{"formula": "Ti-Ag compound Ti₃Ag", "sg": "Pm3̄n, No. 223", "xc": "DFT (PBEsol)", "DOS within ~0.2 eV of EF [states/eV per atom]": 1.194}
{"formula": "AsTe₂", "sg": "P3̄m1, No. 164", "xc": "DFT (PBEsol)", "DOS within ~0.2 eV of EF [states/eV per atom]": 0.623, "average Fermi velocity [10⁵ m/s]": 9.921, "free-carrier plasma energy averaged over all directions [eV]": 9.471, "bare in-plane plasma frequency ωp,ab [eV]": 9.017, "Drude plasma energy ħω_p along the c axis [eV]": 10.32, "direction-averaged ρλ [10⁻¹⁶ Ω m²]": 7.168}
{"formula": "Sr-Y-Al compound SrYAl₄", "sg": "F4̄3m, No. 216", "case": "ε_biax = +0.5% in the (110) plane", "xc": "DFT (PBEsol)", "DOS within ~0.2 eV of EF [states/eV per atom]": 0.575, "strain-induced change in total energy [meV atom⁻¹]": 0.490, "mean in-plane stress σ∥ (positive = tensile) [GPa]": 0.714}
{"formula": "AlIn₂BSb₄", "sg": "Amm2, No. 38", "xc": "PBEsol+D3(BJ)", "DOS within ~0.2 eV of EF [states/eV per atom]": 0.061}
{"formula": "niobium molybdenum silicide (NbMoSi₄)", "sg": "C2/m, No. 12", "case": "under 6 GPa pressure", "xc": "AM05", "DOS within ~0.2 eV of EF [states/eV per atom]": 0.276}
{"formula": "Ti₂SbS", "sg": "R3m, No. 160", "xc": "DFT-LDA", "DOS within ~0.2 eV of EF [states/eV per atom]": 0.702, "average Fermi velocity [10⁵ m/s]": 3.621}
{"formula": "nickel gallium antimonide (Ni₈Ga₂Sb)", "case": "(001)-oriented film, thickness t ≈ 11 Å (ordered-cell indices), Ru substitution at the outermost Ni sites", "xc": "r2SCAN meta-GGA", "DOS within ~0.2 eV of EF [states/eV per atom]": 0.725, "spin polarization ratio near the Fermi energy [%]": -20.62, "largest single-site spin moment (m_max) [μ_B]": 1.499}
{"formula": "Sc2SeTe", "sg": "R-3m", "xc": "HSE06 hybrid DFT", "DOS within ~0.2 eV of EF [states/eV per atom]": 0.427, "average Fermi velocity [10⁵ m/s]": 3.892}
{"formula": "Lu4PAsBiSb", "sg": "P2/m", "case": "on the lattice of Sc4PAsBiSb", "xc": "DFT (PBEsol)", "DOS within ~0.2 eV of EF [states/eV per atom]": 0.208}
{"formula": "Zr₂GeC MAX phase", "case": "ε_biax = +2.25% in the (0001) plane", "xc": "DFT-LDA", "DOS within ~0.2 eV of EF [states/eV per atom]": 0.373, "strain-induced change in total energy [meV atom⁻¹]": 13.56, "mean in-plane stress σ∥ (positive = tensile) [GPa]": 6.048}
{"formula": "rhodium aluminum boride (Rh₆Al₂B)", "sg": "Fm3̄m, No. 225", "xc": "SCAN+rVV10", "DOS within ~0.2 eV of EF [states/eV per atom]": 0.655}
{"formula": "Ir-Zn compound Ir₅Zn₃", "sg": "Cmmm, No. 65", "xc": "HSE06 hybrid DFT", "DOS within ~0.2 eV of EF [states/eV per atom]": 0.571}
{"formula": "CaLaSn4", "sg": "F-43m", "xc": "DFT-LDA", "remark": "doubtful", "DOS within ~0.2 eV of EF [states/eV per atom]": 0.754}
{"formula": "W3MoCr2", "sg": "P4/mmm", "case": "(101) surface, 11.6 Å film", "xc": "DFT (PBEsol)", "DOS within ~0.2 eV of EF [states/eV per atom]": 0.925}
{"formula": "Au-Co-Sn compound AuCo₂Sn₂", "sg": "Pmma, No. 51", "xc": "r2SCAN meta-GGA", "DOS within ~0.2 eV of EF [states/eV per atom]": 0.503, "spin polarization ratio near the Fermi energy [%]": -15.32, "largest single-site spin moment (m_max) [μ_B]": 1.217}
{"formula": "Y-Ni-Ag compound Y₂NiAg", "sg": "Amm2, No. 38", "case": "at the lattice parameters of Y₂PtAg", "xc": "DFT-LDA", "DOS within ~0.2 eV of EF [states/eV per atom]": 0.723, "average Fermi velocity [10⁵ m/s]": 4.004}
{"formula": "Sc-Ir-Cu-Zn compound Sc₄IrCu₂Zn", "sg": "R3̄m, No. 166", "case": "(101̄0)-oriented surface, 6.6 Å thick layer", "xc": "rev-vdW-DF2", "DOS within ~0.2 eV of EF [states/eV per atom]": 0.799}
{"formula": "Li-Pd-Ga-Sn compound Li₃PdGa₃Sn₂", "sg": "P6̄2m, No. 189", "xc": "mBEEF", "remark": "doubtful", "DOS within ~0.2 eV of EF [states/eV per atom]": 0.323}
{"formula": "AlB2-type NbB2", "sg": "P6/mmm", "xc": "DFT-LDA", "DOS within ~0.2 eV of EF [states/eV per atom]": 0.324, "average Fermi velocity [10⁵ m/s]": 8.486}
{"formula": "Ru-Zn-Al compound RuZn₂Al₆", "sg": "P6̄2m, No. 189", "xc": "HSE06 hybrid DFT", "DOS within ~0.2 eV of EF [states/eV per atom]": 0.330}
{"formula": "W-Ir-Co compound W₂Ir₃Co₃", "sg": "P6̄m2, No. 187", "case": "+1.5% equibiaxial strain in (112̄0), other strain components zero", "xc": "DFT (PBEsol)", "DOS within ~0.2 eV of EF [states/eV per atom]": 0.722, "spin polarization ratio near the Fermi energy [%]": 11.34, "largest single-site spin moment (m_max) [μ_B]": 0.624, "strain-induced change in total energy [meV atom⁻¹]": 13.83, "mean in-plane stress σ∥ (positive = tensile) [GPa]": 11.15}
{"formula": "V-W-Cr compound VW₃Cr₄", "sg": "P4/mmm, No. 123", "case": "(110)-oriented surface, 8.4 Å thick layer", "xc": "HSE06 hybrid DFT", "DOS within ~0.2 eV of EF [states/eV per atom]": 0.549}
{"formula": "Mn-Pd-Ni compound Mn₂Pd₃Ni₃", "sg": "Pmmm, No. 47", "xc": "r2SCAN meta-GGA", "DOS within ~0.2 eV of EF [states/eV per atom]": 0.587, "spin polarization ratio near the Fermi energy [%]": -51.22, "modulus of rigidity (Hill average) [GPa]": 77.40, "E_VRH [GPa]": 201.6, "largest single-site spin moment (m_max) [μ_B]": 3.977, "Poisson's ratio (Voigt–Reuss–Hill average)": 0.302}
{"formula": "Sc-Pd-Ni compound Sc₃Pd₂Ni", "sg": "P4/mmm, No. 123", "case": "uniaxial [110] strain of -1%", "xc": "DFT (PBEsol)", "DOS within ~0.2 eV of EF [states/eV per atom]": 0.626, "strain-induced change in total energy [meV atom⁻¹]": 0.494, "uniaxial stress (tension positive) [GPa]": -1.182}
{"formula": "europium cobalt phosphide (EuCo₄P₃)", "sg": "P4/mmm, No. 123", "xc": "HSE06 hybrid DFT", "DOS within ~0.2 eV of EF [states/eV per atom]": 0.284, "spin polarization ratio near the Fermi energy [%]": 13.85, "largest single-site spin moment (m_max) [μ_B]": 6.898}
{"formula": "Pt-Cu compound PtCu₂", "sg": "P3̄m1, No. 164", "xc": "r2SCAN meta-GGA", "DOS within ~0.2 eV of EF [states/eV per atom]": 0.335, "average Fermi velocity [10⁵ m/s]": 8.806}
{"formula": "Hf₃C₂N", "sg": "P3̄m1, No. 164", "case": "[0001]–[11̄00] shear strain: +5.4%", "xc": "r²SCAN+SOC", "DOS within ~0.2 eV of EF [states/eV per atom]": 0.149, "strain-induced change in total energy [meV atom⁻¹]": 22.75, "τ [GPa]": 11.28}
{"formula": "Mo-Pd compound MoPd₃", "sg": "P6₃/mmc, No. 194", "xc": "HSE06 hybrid DFT", "DOS within ~0.2 eV of EF [states/eV per atom]": 0.648}
{"formula": "Sc-Rh-In-Sn compound Sc₃RhIn₃Sn₂", "sg": "P6̄2m, No. 189", "case": "(101̄0)-oriented surface, 12.7 Å thick layer", "xc": "r²SCAN+SOC", "DOS within ~0.2 eV of EF [states/eV per atom]": 0.471}
{"formula": "AlB₂NSb₂", "sg": "P3m1, No. 156", "xc": "HSE06 hybrid DFT", "DOS within ~0.2 eV of EF [states/eV per atom]": 0.032, "modulus of rigidity (Hill average) [GPa]": 80.56, "E_VRH [GPa]": 196.7, "elastic tensor component C11 [GPa]": 244.7, "elastic tensor component C12 [GPa]": 62.20, "elastic tensor component C13 [GPa]": 40.71}
{"formula": "Rh-Pt compound RhPt₂", "sg": "I4₁/amd, No. 141", "case": "(001)-oriented surface, 11.6 Å thick layer", "xc": "r²SCAN+rVV10", "DOS within ~0.2 eV of EF [states/eV per atom]": 1.888}
{"formula": "Pd-Ag-Cu compound Pd₃AgCu₂", "sg": "P4/mmm, No. 123", "xc": "WC", "DOS within ~0.2 eV of EF [states/eV per atom]": 0.971}